Computed values

At the r2SCAN level, monoclinic Pd₆Cu₂Zn (#12) shows an energy above hull (E_hull) of 25 meV per atom, a cohesive energy per atom of 3.96 eV atom⁻¹, an electronic density of states at the Fermi level N(EF) of 0.69 per eV per atom, a Sommerfeld parameter γ from the bare DOS at EF of 14.76 mJ/(mol K²) and a crystallographic density Dx of 10.94 g/cm3.
At the r2SCAN level, tetragonal SrRhGa₄Ge₂ (#123) shows an energy above hull (E_hull) of 27 meV per atom, a cohesive energy per atom of 3.75 eV atom⁻¹, an electronic density of states at the Fermi level N(EF) of 0.23 per eV per atom, a Sommerfeld parameter γ from the bare DOS at EF of 4.32 mJ/(mol K²) and a crystallographic density Dx of 6.61 g/cm3.
According to r2SCAN, Ca8PdAu5 (I-4) has an energy above hull (E_hull) of 41 meV per atom, a cohesive energy per atom of 3.42 eV atom⁻¹, an electronic density of states at the Fermi level N(EF) of 0.58 per eV per atom, a Sommerfeld parameter γ from the bare DOS at EF of 19.0 mJ/(mol K²), a crystallographic density Dx of 6.39 g/cm3 and a formation energy with SOC of -0.725 eV atom⁻¹.
According to PBEsol+DMFT, the rhombohedral Ti₃VCN₃(112̄0) surface (#160) (4.4 Å slab) has a γ of 12.176 mJ/(mol K²).